Simulation summary

formula & symmetry & theory & result \\
\hline
Co3Ir & Pm-3m & r2SCAN & unit cell volume 48.20 Å³; number of formula units Z 1 \\
FeSi-type RuGe & - & BEEF-vdW & unit cell volume (Z = 4) 117.7 Å³ \\
fluorite-type NiSi2 & - & HSE06 & unit cell volume 155.7 Å³; number of formula units Z 4 \\
Pb3Ti4O12 & R-3 & PBEsol & unit cell volume (hexagonal axes) 774.6 Å³; number of formula units Z 3; volume per atom 13.59 Å³ \\
Sc2SbSe & R-3m & AM05 & unit cell volume (hexagonal axes, Z = 3) 264.2 Å³; volume per atom 22.02 Å³ \\
AuTeH & P-1 & rev-vdW-DF2 & unit cell volume 154.1 Å³; number of atoms in the cell 6 \\
Ba3LaMn2O8 & Amm2 & r²SCAN+U & unit cell volume 407.7 Å³; number of formula units Z 2 \\
ZrMn4Al8 & I4/mmm & PBE & unit cell volume 375.4 Å³; number of atoms in the cell 26; volume per atom 14.44 Å³ \\
Na2Co3O6 & C2/m & r²SCAN+U & unit cell volume (Z = 2) 222.0 Å³ \\
LaAu2Si2 & I4/mmm & PBE & unit cell volume (10 atoms) 198.1 Å³ \\
Hf4Ni3P8 & P-4m2 & PBE & unit cell volume (Z = 1) 223.9 Å³; volume per atom 14.93 Å³ \\
Sn3N2P2 & P21/m & PET-OMat-S (machine-learned potential) & unit cell volume 312.1 Å³; number of formula units Z 2 \\